Computed values

Fr4NaAg3S4 (C2/m, #12) by DFT-r2SCAN => mean bond length at the Ag site for 2-fold coordination 2.367 Å, mean bond length at the Na site for 2-fold coordination 2.587 Å